Computed values

| crystal | space group | case | functional | remark | result | measured |
|---|---|---|---|---|---|---|
| intermetallic La2Rh3PtSn4 | P-4m2 | - | r²SCAN | - | average atomic basin volume of lanthanum from Bader analysis 22.7 Å^3; average atomic basin volume of rhodium from Bader analysis 22.6 Å^3; average atomic basin volume of platinum from Bader analysis 24.5 Å^3; average atomic basin volume of tin from Bader analysis 20.8 Å^3 | - |
| Ba2NiI | P21/m | - | GGA-PBEsol | - | avg. 1NN shell distance (Ba site) 3.262 angstrom | - |
| MgCdTeSe | Cc | - | r2SCAN and r2SCAN+rVV10 | signs depend on the cell's orientation | electronic contribution to the electro-optic coefficient r23 2.49 pm/V; electronic contribution to the electro-optic coefficient r13 -2.46 pm/V; electronic contribution to the electro-optic coefficient r42 2.48 pm/V; electronic contribution to the electro-optic coefficient r51 -2.44 pm/V; electronic contribution to the electro-optic coefficient r53 0.20 pm/V; electronic contribution to the electro-optic coefficient r11 -0.40 pm/V | - |
| strontium calcium bismuth phosphide (SrCa2BiP) | P4/mmm | - | r2SCAN+rVV10 | - | electron density-of-states effective mass 0.078 m₀; 300 K effective density of conduction-band states NC 5.5e+17 per cm³; energy distance from the lowest conduction band to the next 0.50 eV; hole effective mass mh* 0.30 m₀; valence band DOS mass 0.48 m₀; valence-band effective DOS at 300 K 8.3e+18 per cm³ | - |
| strontium calcium telluride (SrCa3Te4) | Cmmm | native tellurium interstitial, at the chemical potential limit most favorable to the defect | r2SCAN+rVV10 with HSE06 band edges | - | defect formation energy at mid-gap 2.09 eV | - |
| strontium calcium indium nitride (SrCaInN) | Cmcm | substitutional barium on the calcium site, sublattice concentration 1/8 | GGA-PBEsol | - | substitutional energy 0.98 eV | - |
| strontium nitride (SrN2) | C2/c | - | HSE | - | maximum absolute local magnetic moment on N (atomic-sphere integration) 0.28 μB | - |
| copper chromium plutonium oxide (CuCr2PuO8) | Cmmm | - | r2SCAN+U | - | nearest-neighbour bond length d(Cr–O) 1.87 angstrom; nearest-neighbour bond length d(Cu–O) 1.98 angstrom; nearest-neighbour bond length d(Pu–O) 2.04 angstrom | - |
| zinc phosphide (ZnP) | Pbca | - | r²SCAN | - | effective electron mass in the b direction 0.28 m₀; electron effective mass along c 0.32 m₀; me*[100] 0.36 m₀ | - |
| CuAl3As2Se2 | P-4m2 | - | r²SCAN | - | ΔHf -0.68 eV/atom | - |
| cesium dysprosium zinc oxide (CsDyZnO3) | Cmcm | - | HSE | 4f levels left out | calculated minimum direct band gap 4.59 eV; calculated band gap in the presence of spin-orbit coupling 4.48 eV | - |
| chromium carbide (Cr23C6) | Fm-3m | - | BLYP | - | ΔHf -0.01 eV/atom | formation enthalpy -327 kJ/mol (298 K) |
| intermetallic BaAu2Bi2 | P21/m | - | r2SCAN+rVV10 | - | wavelength of the dip in reflectivity 570 nm; reflectance at the dip 47 % | - |
| Na2CaEuF8 | I-4m2 | - | r2SCAN shifted to the HSE06 gap | - | n∞ 2.26; optical dielectric constant 5.11; real refractive index (589 nm) 1.24; Δn (long-wavelength limit) 0.400; Δn at 589 nm 0.155; absorption threshold for vertical transitions at α = 1 μm⁻¹ 0.81 eV | - |
| potassium silver antimonide (K2AgSb) | Cmcm | substitutional tin on the antimony site, at the chemical potential limit most favorable to the defect | r2SCAN+rVV10 with HSE06 band edges | - | energy of formation for net charge +1 with the electron chemical potential at the VBM 0.49 eV; energy of formation for net charge 0 with the electron chemical potential at the VBM 0.62 eV; energy of formation for net charge -1 with the electron chemical potential at the VBM 1.65 eV | - |
| scandium tungsten nitride (Sc2WN4) | P2/c | - | r²SCAN | - | density 6.46 g/cm³; E_coh per atom 6.30 eV/atom | - |
| chalcopyrite CuInS2 | - | native sulfur interstitial, at the chemical potential limit most favorable to the defect | r2SCAN with HSE06 band edges | - | defect formation energy at mid-gap 1.88 eV | - |
| Na2FeU2(C2O4)6·4H2O | P-1 | - | r2SCAN+U | - | K/G 2.19; longitudinal elastic wave velocity (vl) 4.49 km/s; vt 2.39 km/s; average elastic wave velocity vm 2.67 km/s; Debye temp. 357 K; minimum lattice contribution to the thermal conductivity 1.0 W/mK | - |
| titanium gallium arsenide (Ti6Ga2As) | P-62m | (10-10)-oriented surface, 6.0 Å slab | GGA-PBEsol | - | work function 4.11 eV | - |
| hafnium vanadium tin oxide (HfVSn2O8) | Immm | - | r²SCAN | - | bulk modulus K 221 GPa | - |
| intermetallic Sr2CaSn8 | C2/m | - | r²SCAN | - | DOS(EF) 0.32 per eV per atom | - |
| intermetallic NbCoCu4 | F-43m | - | SevenNet-0 (machine-learned potential) | - | bulk modulus K 144 GPa | - |
| B2 YMg | Pm-3m | (310) surface | r²SCAN | - | surface energy γ 1.11 J m-2 | - |
| RaInIO6 | P312 | - | r²SCAN | - | O 2p electron count per atom (filled states) 5.0; centre of gravity of the occupied O 2p states with respect to the top of the valence band -2.01 eV | - |